| formula | symmetry | theory | remark | result |
|---|---|---|---|---|
| SrCaN | R3m | r2SCAN | - | unit-cell volume (hexagonal axes) 240.4 Å³; number of formula units Z 3 |
| BaTm2NiO5 | Immm, #71 | r2SCAN+U | - | cell volume V (Z = 2) 237.4 Å³; volume per atom 13.19 Å³ |
| BaSO4 | Pnma | r2SCANh | - | unit-cell volume 346.8 Å³; number of formula units Z 4; volume per atom 14.45 Å³ |
| BaAg2SnS2Se2 | C2, #5 | PBEsol | - | cell volume V 411.3 Å³; number of atoms in the cell 16 |
| C30H2F20O4Pt | P-1, #2 | r2SCAN+rVV10 | - | unit-cell volume 668.0 Å³; number of formula units Z 1 |
| monoclinic Nb6C5 | - | r2SCAN+rVV10 | - | cell volume V 267.3 Å³; number of formula units Z 2 |
| BaIrAl4 | Pmma, #51 | PBEsol | - | unit cell volume (Z = 2) 249.9 Å³ |
| Ca5Pt2 | R-3m, #166 | r2SCAN | - | unit cell volume (hexagonal axes, Z = 3) 715.7 Å³ |
| HfCo2Au | P4/mmm, #123 | HSE06 | doubtful | unit cell volume (4 atoms) 59.98 Å³ |
| TlAuSe | Pmma, #51 | r2SCAN+rVV10 | - | unit cell volume (6 atoms) 163.3 Å³; volume per atom 27.21 Å³ |
| VAu5BeSb3 | Pmma, #51 | r2SCAN+rVV10 | - | unit cell volume (Z = 2) 407.2 Å³; volume per atom 20.36 Å³ |
| Ca4NPTe | Cmcm, #63 | LDA | - | cell volume 642.7 Å³; number of formula units Z 4; volume per atom 22.96 Å³ |
| LiBiF6 | P312 | PBEsol | - | unit cell volume 106.8 Å³; number of formula units Z 1 |
| LiSrAs | P6_3/mmc, #194 | PBE | - | unit cell volume 143.9 Å³; number of formula units Z 2 |
| SrCuP | F-43m, #216 | PBEsol+D3(BJ) | - | unit cell volume (Z = 4) 256.5 Å³; volume per atom 21.37 Å³ |
| Al2NP | R3m, #160 | LC-ωPBE | - | cell volume (hexagonal axes) 175.5 Å³; number of atoms in the cell 12 |
| Rh3In4 | R-3m, #166 | PBEsol | - | cell volume V (hexagonal axes) 378.8 Å³; number of atoms in the cell 21 |
| Cs5CuAs2 | R-3m, #166 | r2SCAN | - | conventional cell volume (hexagonal axes, Z = 3) 938.5 Å³ |
| HfCuZn | P-62m, #189 | PBEsol | - | cell volume V 138.0 Å³; number of atoms in the cell 9; volume per atom 15.33 Å³ |
| RbGdBeS3 | Cmcm, #63 | r2SCAN+rVV10 | - | unit cell volume (Z = 4) 590.9 Å³ |
| SnPS3 | Pc | rVV10 | - | unit cell volume (20 atoms) 473.7 Å³; volume per atom 23.69 Å³ |
| TiSiO4 | Pmn2_1, #31 | SevenNet-0 (machine-learned potential) | - | cell volume V (12 atoms) 111.9 Å³ |
| BaAg2SiSTe3 | Cm, #8 | HSE06 | - | unit-cell volume (Z = 2) 490.5 Å³ |
| SnO | P2_12_12_1, #19 | HSE06 | - | unit cell volume (Z = 8) 322.0 Å³ |